CaZn₂Sb₂ (calcium zinc antimonide) (P3̄m1), Sbᵢ; DFT-HSE06 (remark: further charges may be stable); E(0/−) - E_VBM 0.00 eV; E_CBM - E(0/−) 0.50 eV
Zr4InC2S (P-6m2); DFT-r2SCAN; mean interband ε″ (800–2500 nm) 31
C₂₀H₄₀CuN₆O₆ (P1̄); r2SCAN+rVV10; effective mass of holes in a direction inclined at 2° to [11̄0] 20 m0
La-Pd-Zn-Al compound LaPdZn₂Al (Imm2); DFT-r2SCAN; reflectivity (450 nm) 58 %; reflectivity (550 nm) 58 %; reflectivity (633 nm) 60 %; reflectivity (650 nm) 61 %
Ti2IrRh3Sn2 (C222); DFT-r2SCAN; calculated bandgap 0.00 eV
Ag-Sn compound Ag₆Sn (R3̄m); DFT-r2SCAN; plasma energy 7.11 eV; root mean square (RMS) electron velocity on the Fermi surface 11.7 ×10⁵ m/s; product of resistivity and mean free path 11.7 ×10⁻¹⁶ Ω m²; ωp,min 6.93 eV; Drude plasma energy (maximum over directions) 7.20 eV; ρ × λ (best axis) 11.3 ×10⁻¹⁶ Ω m²
VWSe₂S₂ (P6̄m2); DFT-HSE06; electronic contribution to the dielectric constant 13.1; refractive index 3.62; double refraction 1.673; below-gap reflectance 0.321; electronic part of the polarisability (αel) 22.1 Å³ per formula unit
ZnHfO₃ (zinc hafnium oxide) (R3c); MS-B86bl; harmonic mean of the directional hole effective masses 2.817 m0
Sc-Pd-Zn compound ScPdZn₁₁ (C2/m); DFT-r2SCAN; unscreened plasma energy of the conduction electrons 5.29 eV; minimum unscreened ħω_p over polarizations 5.02 eV; lowest plasmon energy 12.56 eV; plasmonic quality factor −ε1/ε2 at 633 nm 0.35; percentage of solar radiation absorbed by an opaque slab 32 %; light transmittance τv of a 10 nm layer 23 %
Sr₄O(SeO₃)Se₂ (Pm), Hᵢ; r2SCAN with HSE06 band edges; number of unpaired electrons in the +1 charge state 0.00; number of unpaired electrons in the 0 charge state 1; number of unpaired electrons in the -1 charge state 0.00
AlSn₄Se₆ (aluminum tin selenide) (P1); r2SCAN+rVV10; electron m* at 2° relative to [011] 0.39 m0; electron m* at 9° relative to [111̄] 0.52 m0; effective electron mass at 16° to the a* axis 1.0 m0
Ba₂LaSbO₆ (Pn3̄); DFT-r2SCAN; ΔE_hull 7 meV/atom; E_coh per atom 5.62 eV/atom; crystallographic density Dx 6.46 g cm⁻³; formation enthalpy with spin-orbit coupling -2.853 eV/atom
La-Cu-Al-Sn compound La₂Cu₄Al₃Sn (P4̄m2); DFT-r2SCAN; La 5d orbital occupancy per atom 2.3; normalized first moment of the occupied La 5d projected density of states about EF -2.11 eV; La 4f orbital occupancy per atom 0.1; normalized first moment of the occupied La 4f projected density of states about EF -1.73 eV; Cu 3d orbital occupancy per atom 9.7; normalized first moment of the occupied Cu 3d projected density of states about EF -3.32 eV
SnTeS (P2₁/c); r2SCAN+rVV10; magnetic moment 0.00 μ_B/atom
Pd₈As₂Se (C2/m); DFT-r2SCAN; reflectivity (450 nm) 48 %; reflectivity (550 nm) 49 %; reflectivity (633 nm) 53 %; reflectivity (650 nm) 55 %
Sc-Co-Ag compound Sc₃CoAg₂ (P4/mmm), +1.5% (001) biaxial strain; DFT-PBEsol; lattice parameter a 3.231 Å; lattice parameter c 10.30 Å; crystallographic density Dx 6.326 g cm⁻³; average nearest-neighbor distance 2.824 Å; minimum first-shell distance around Co 2.723 Å; first-shell Co bond distance (max.) 2.723 Å
Al2S3 (R-3c); r2SCAN+rVV10; lattice contribution to the thermal conductivity along a at 300 K (Boltzmann transport, r2SCAN functional) 9.95 W/(m K); κL along b at 300 K (r2SCAN, phonon BTE) 9.95 W/(m K); c-axis lattice thermal conductivity at 300 K from the Boltzmann transport equation with r2SCAN 13.67 W/(m K); Λ50 at 300 K (phonon BTE, r2SCAN) 25.6 nm; direction-averaged phonon thermal conductivity of the isotopically pure crystal at 300 K from the Boltzmann transport equation with r2SCAN 11.28 W/(m K); four-phonon contribution to the total scattering rate of heat-carrying phonons at 300 K (BTE, r2SCAN) 5.0 %
F-43m ZnSe(110) on F-43m ZnS(110); DFT-HSE06; valence-band edge of the film above that of the substrate 0.72 eV
α-quartz GeO₂, N_O-Hf_Ge complex; PBE0; binding energy Eb ((Hf_Ge–N_O)⁺ from Hf_Ge⁰ + N_O⁺, isolated defects minus complex) 0.24 eV; binding energy Eb ((Hf_Ge–N_O)⁰ from Hf_Ge⁰ + N_O⁰, isolated defects minus complex) -0.52 eV; binding energy Eb ((Hf_Ge–N_O)⁻ from Hf_Ge⁰ + N_O⁻, isolated defects minus complex) -0.62 eV
ZrO₂(100) [P4₂/nmc]/Sr₂B₂O₅(101) [P2₁/c] interface; r2SCAN+rVV10 with HSE06 band edges; valence-band edge of the film above that of the substrate 0.484 eV; conduction-band edge of the film above that of the substrate 0.00844 eV
Mn₂Co₄Ga₂C (manganese cobalt gallium carbide), slab model of the (101) surface, thickness t ≈ 8 Å (ordered-cell indices); DFT-HSE06; calculated bandgap 0.00 eV
Cu₂InGe (copper indium germanide) (P2₁/m); DFT-r2SCAN; C46 -4.7 GPa
Tl₃Ba₂PaS₆ (thallium barium protactinium sulfide) (C2/m); r2SCAN+rVV10; pressure derivative of the band gap -46.9 meV/GPa; calculated bandgap volume deformation potential αV 1.63 eV; calculated volume deformation potential of the minimum direct band gap 2.26 eV; bulk modulus 34.8 GPa
Pt2Se3Te (P3m1), at 1 GPa; r2SCAN+rVV10; average volume per atom 21.3 Å^3/atom
glassy Zr-Cu-Al-Ni (35 at.% Cu, 15 at.% Al and 10 at.% Ni, balance Zr); DFT-r2SCAN (remark: a learned potential made the glass); mass density ρm 6.84 g cm⁻³
Ca₄MgB₃N₆ (Im3̄m); DFT-r2SCAN; asymmetry parameter of the electric field gradient at B 0.00; unsigned quadrupole coupling constant (QCC) of B 3.38 MHz; highest B NQR frequency 1.69 MHz; principal component of the electric field gradient at the nitrogen site -0.53 ×10²¹ V/m²; asymmetry parameter of the electric field gradient at N 0.00; unsigned quadrupole coupling constant (QCC) of N 0.262 MHz
Mg4CdS5 (R3m); PET-MAD-S 1.6 (machine-learned potential); bulk modulus B 58 GPa
W₃Te₂Se₄ (Cmcm); G0W0 from r2SCAN (with r2SCAN's spin-orbit coupling added); calculated G0W0+SOC direct band gap 1.49 eV; calculated energy difference between the lowest direct and fundamental quasiparticle gaps (G₀W₀ including spin–orbit coupling) 0.39 eV
Ta6VPd (I4/mmm); DFT-r2SCAN; E_form -0.06 eV/atom
celestine (SrSO₄) (Pnma); DFT-HSE06; calculated bandgap 8.02 eV
CuGaSeS (I2₁2₁2₁), v_Cu; r2SCAN with HSE06 band edges; E(0/−) - E_VBM 0.06 eV; E_CBM - E(0/−) 1.68 eV
C₉H₁₉Cl₂N₃O₅Pt (P1̄); r2SCAN+rVV10; mean atoms-in-molecules (AIM) charge on N -1.17 e; mean atoms-in-molecules (AIM) charge on H 0.19 e; mean atoms-in-molecules (AIM) charge on Pt 1.38 e; mean atoms-in-molecules (AIM) charge on C 0.61 e; mean atoms-in-molecules (AIM) charge on O -1.20 e; mean atoms-in-molecules (AIM) charge on Cl -0.45 e